Crystal, Space group, System, Method, Remark, Result, observed
Sb2S3, P-1, "F on S's site, site 2i at 0.06 0.09 0.38", r2SCAN+rVV10 with HSE06 band edges, -, zero phonon line (hole capture at charge 0) 1.41 eV; relaxation energy (hole capture at charge 0) 0.75 eV; mean phonon energy (hole capture at charge 0) 14 meV; lower bound on the Huang Rhys factor (hole capture at charge 0) 52.6; classical barrier to nonradiative capture (hole capture at charge 0) 0.15 eV; emission peak if radiative (hole capture at charge 0) 0.66 eV, -
orthorhombic perovskite samarium ferrite, -, -, r2SCAN+U, 4f levels left out, energy above hull 0.0 meV/atom; density 7.22 g/cm³; net moment without 4f moments 0.00 μB per formula unit, "density = 7.257 g/cm³ (perovskite, from unit-cell volume)"
ordered InAs0.2Sb0.8, "I-4m2, tetragonal", -, PET-MAD-S 1.6 (machine-learned potential), -, bulk modulus 46 GPa, -
Bi2 S6 Sn1 Sr1, "R3, rhombohedral", -, r2SCAN+rVV10, -, bulk over shear modulus 4.74; longitudinal sound speed 3.83 km/s; transverse sound speed 1.55 km/s; mean sound speed 1.76 km/s; Debye temperature 176 K; minimum lattice thermal conductivity 0.44 W/(m K), -
Cs1 Nb1 Se4 Tl2, "I-42m, tetragonal", -, vdW-DF-cx, -, calculated band gap 2.02 eV, -
Co1 Cu1 Pd2, "P4/mmm, tetragonal", -, HSE06, -, calculated band gap 0.00 eV, -
C15H9NO2, "P-1, triclinic", -, r2SCAN+rVV10 shifted to the HSE06 gap, -, calculated onset above band gap 0.00 eV; onset of direct absorption at 10 per μm 2.63 eV; direct absorption at 589 nm 6.7 per μm; efficiency of an ideal solar cell 0.5 μm thick by direct absorption 29.9 %, -
skutterudite YRu4P12, -, -, r2SCAN, -, field gradient's asymmetry (P) 0.60, -
Sn2B2O5, P1, -, r2SCAN, -, electron density of states mass 1.4 m_e; effective density of conduction states at 300 K 4.3e+19 per cm³; distance to the next conduction band 0.98 eV; hole mass 5.5 m_e; hole density of states mass 8.7 m_e; effective density of valence states at 300 K 6.4e+20 per cm³, -
Ag1 Cu2 F5, "Cmcm, orthorhombic", -, r2SCAN, -, log moment slope with log volume 0.14; hydrostatic bulk modulus 39.1 GPa, -
C2 Cs2 Pt1, "P-3m1, trigonal", C vacancy defect, r2SCAN with HSE06 band edges, -, unpaired electrons (charge +2) 0.00; unpaired electrons (charge +1) 1; unpaired electrons (charge 0) 2; unpaired electrons (charge -1) 1, -
P63/mmc Sm(0001) on Fm-3m CaS(100), -, -, r2SCAN+rVV10, this method failed a lab check: work of separation, work of separation 1.00 J/m², -
Ir3 Ni1 O6, "P2/m, monoclinic", -, HSE06, -, sizes of the largest moments within atomic spheres (Ni) 1.70 μB; sizes of the largest moments within atomic spheres (Ir) 0.35 μB, -
Al1 O6 Sc1 Y2, "R-3, rhombohedral", under uniaxial strain of +1.6% in the [0001] direction, PBE0, -, calculated smallest direct gap 7.091 eV, -
P1 Sb3 Ti5, "P63/mcm, hexagonal", -, r2SCAN, -, mean Bader charge (Ti) 1.16 e; mean Bader charge (Sb) -1.45 e; mean Bader charge (P) -1.46 e, -
Bi2 Se4 Zn1, "R3m, rhombohedral", -, r2SCAN+D3(BJ), doubtful, mean electron mass 0.80 m_e, -
In1 O6 Ru1 Zn2, "C2/c, monoclinic", -, r2SCAN, -, elastic constant (C11) 192 GPa; elastic constant (C12) 113 GPa; elastic constant (C13) 114 GPa; elastic constant (C22) 252 GPa; elastic constant (C23) 129 GPa; elastic constant (C33) 298 GPa, -
ordered Zr0.8Ti0.2Mg, "P4/mmm, tetragonal", "biaxially strained by +2% in the (001) plane, cell otherwise fixed", PET-OMAD-S (machine-learned potential), -, "energy relative to the unstrained cell 6.932 meV/atom; mean in-plane stress, positive in tension 2.581 GPa", -
Al1 Au1 Ho1 Li1, "F-43m, cubic", -, r2SCAN, 4f levels left out, calculated band gap 0.37 eV, -
ZrCu3Zn9, C2/m, -, r2SCAN, -, volume 13.9 Å³/atom, -
Mg6ZnSe3Te4, R3m, -, PBEsol, -, shear modulus (Hill average) 13.92 GPa; Young's modulus (Hill average) 37.59 GPa; elastic constant C11 64.93 GPa; elastic constant C12 31.79 GPa; elastic constant C13 28.12 GPa, -
Al1 S3 Tm1, "Ama2, orthorhombic", -, r2SCAN+rVV10, 4f levels left out, calculated least direct gap 2.80 eV, -
double perovskite Sr2LaBiO6, -, conduction electrons, HSE06 + SOC, -, "highest power factor over relaxation time (with a coefficient of at least 100 microvolt per K, 300 K) 4.5 ×10¹⁰ W/(m K² s)", -
"germanium-arsenic-antimony-selenium glass (31 at.% Ge, 11 at.% As, 16 at.% Sb and 42 at.% Se)", -, -, r2SCAN+rVV10, a learned potential made the glass; this method failed its lab check; its conductivities tend to be low, Allen-Feldman thermal conductivity at 300 K 0.171 W/(m K); thermal diffusivity at 300 K 0.121 mm²/s, -
In5 Sb1, "P-62m, hexagonal", -, r2SCAN, -, colour CIELAB (L*) 95; colour CIELAB (a*) -1; colour CIELAB (b*) 0.00; colour CIELAB (C*) 1, -
Au2 Cu1 F14 Fe2, "P-1, triclinic", -, r2SCAN+rVV10, -, largest atomic moment 3.96 μB; magnetisation 0.00 T; lead of parallel spins over the best other order -74 meV per magnetic atom, -
TiFeP, P-62m, -, r2SCAN, -, nearest neighbours (Fe–P) 2.31 Å; nearest neighbours (Ti–P) 2.53 Å, -
Na5IrO6, C2/m, -, r2SCAN, -, energy of formation -1.43 eV/atom, -
B2 NiSi, Pm-3m, -, r2SCAN, -, states at the Fermi level per eV per atom of its element (Ni 3d) 0.14; states at the Fermi level per eV per atom of its element (Si 3p) 0.12, -
Fe3 Ni2, "I4/mmm, tetragonal", -, r2SCAN, -, energy above competing phases 16 meV/atom; cohesive energy 4.73 eV/atom; states at Fermi level 0.68 per eV per atom, -
half-Heusler HfNiSn, F-43m, -, BLYP, -, elastic constant C33 206 GPa; elastic constant C44 65.0 GPa; elastic constant C66 65.0 GPa, -
Mo8 V3 W1, "Immm, orthorhombic", -, r2SCAN, -, shear modulus 111 GPa; Young's modulus 292 GPa; Poisson ratio 0.31; density 10.2 g/cm³; hydrostatic bulk modulus 259 GPa; universal anisotropy index 0.37, -